Simulation summary

PBEsol+DMFT gives HfZrNiGa3 (space group R3m) an electronic specific heat coefficient Cel/T of 12.072 mJ/(mol K²).
DFT (r2SCAN) gives Sr2MnPt3Si4 (space group P-4m2) a formation energy relative to the convex hull of 36 meV per atom, an atomization energy per atom of 5.11 eV per atom, a total density of states (TDOS) at EF of 0.39 per eV per atom, a γ_bare of 9.1 mJ/(mol K²), a mass density of 8.35 g/cm^3 and a formation energy per atom including spin-orbit coupling of -0.853 eV per atom.
DFT (r2SCAN) predicts that Ca2Rh4Sn3Ge (space group P-4m2) has a formation energy relative to the convex hull of 58 meV per atom, an atomization energy per atom of 4.61 eV per atom, a total density of states (TDOS) at EF of 0.48 per eV per atom, a γ_bare of 11.2 mJ/(mol K²), a mass density of 7.44 g/cm^3 and a formation energy per atom including spin-orbit coupling of -0.649 eV per atom.
DFT (r2SCAN) predicts that Y4Fe4Ga (space group C2/m) has a formation energy relative to the convex hull of 165 meV per atom, an atomization energy per atom of 4.25 eV per atom, a total density of states (TDOS) at EF of 0.68 per eV per atom, a γ_bare of 14.49 mJ/(mol K²) and a mass density of 5.77 g/cm^3.
PBEsol+DMFT gives HfV2C2 (space group Immm) an electronic specific heat coefficient Cel/T of 4.300 mJ/(mol K²).
DFT (r2SCAN) predicts that Co2ZnGa5 (space group P42/m) has a formation energy relative to the convex hull of 0.0 meV per atom, an atomization energy per atom of 3.33 eV per atom, a total density of states (TDOS) at EF of 0.21 per eV per atom, a γ_bare of 3.92 mJ/(mol K²) and a mass density of 7.26 g/cm^3.
DFT (r2SCAN) gives HfCoZn3 (space group P21/m) a formation energy relative to the convex hull of 40 meV per atom, an atomization energy per atom of 3.28 eV per atom, a total density of states (TDOS) at EF of 0.35 per eV per atom, a γ_bare of 4.15 mJ/(mol K²), a mass density of 9.76 g/cm^3 and a formation energy per atom including spin-orbit coupling of -0.176 eV per atom.
r2SCAN+rVV10 predicts that TaNb2VSe8 (space group R3m) has a formation energy relative to the convex hull of 19 meV per atom, an atomization energy per atom of 4.98 eV per atom, a total density of states (TDOS) at EF of 0.33 per eV per atom, a γ_bare of 9.2 mJ/(mol K²), a mass density of 6.62 g/cm^3 and a formation energy per atom including spin-orbit coupling of -0.944 eV per atom.